Within r²SCAN, CoSc7Cl12 in R-3 is found to have a total magnetic moment of 0.00 μB/formula unit. Zr₂N₂Te in P-3m1 was studied in r²SCAN, where its total magnetic moment equals 0.00 μB/formula unit. Within r2SCAN+rVV10, tellurium(IV) oxide in C2/c is found to have a total magnetic moment of 0.00 μB/formula unit. FeIn₂ in Fddd was studied in GGA-PBEsol (remark: not the ground state), where its total magnetic moment equals 1.82 μB/formula unit. Within r2SCAN+U, antiferrodistortive strontium titanium oxide is found to have a total magnetic moment of 0.00 μB/formula unit. ZrBr2 in P63/mmc was studied in r2SCAN+rVV10, where its total magnetic moment equals 0.00 μB/formula unit. MnRhPdAl in I-4m2 was studied in r²SCAN, where its total magnetic moment equals 0.00 μB/formula unit. Within r²SCAN, lanthanum dialuminide in P6/mmm is found to have a total magnetic moment of 0.00 μB/formula unit. Rh₅GeSi₂ in P2/m was studied in r²SCAN, where its total magnetic moment equals 0.00 μB/formula unit. Within r²SCAN, hexagonal dicobalt germanide is found to have a total magnetic moment of 0.00 μB/formula unit. Within r²SCAN, HfZrVO₆ in P3m1 (remark: another spin order may be lower) is found to have a total magnetic moment of 1.00 μB/formula unit. Within r²SCAN, BeGeAs2 in P41212 is found to have a total magnetic moment of 0.00 μB/formula unit. Mn₆IrFeN₂ in Fm-3m was studied in PBE+rVV10L (remark: another spin order may be lower), where its total magnetic moment equals 5.08 μB/formula unit. vanadium(IV) oxide(R) was studied in PBE+D2, where its total magnetic moment equals 0.99 μB/formula unit. Rh₂Au₃ in I4/mmm was studied in PBEsol+SOC (remark: another spin order may be lower), where its total magnetic moment equals 1.16 μB/formula unit. Ba₃Ta₄O₁₂ in Im-3m was studied in r2SCAN+rVV10, where its total magnetic moment equals 0.00 μB/formula unit. LiNiAl₅ in P4/mmm was studied in r²SCAN, where its total magnetic moment equals 0.00 μB/formula unit. Mn₃As₂ in P4₂/mcm was studied in r²SCAN, where its total magnetic moment equals 0.00 μB/formula unit. Y₂AsO₄(N₃) in P-1 was studied in r2SCAN+rVV10, where its total magnetic moment equals 0.00 μB/formula unit. VMnPd₆ in P4/mmm was studied in OFR2 (remark: other calculations of this phase find no net moment), where its total magnetic moment equals 4.89 μB/formula unit. Within GGA-PBEsol, TiW3 in Fm-3m is found to have a total magnetic moment of 0.00 μB/formula unit. Cs₂Li₄Te₂Se in I4/mmm was studied in r²SCAN, where its total magnetic moment equals 0.00 μB/formula unit. Within r²SCAN, Sc6Fe in Pnma is found to have a total magnetic moment of 0.00 μB/formula unit. Th₂Ru₂Pb in Cmmm was studied in rev-vdW-DF2, where its total magnetic moment equals 0.00 μB/formula unit.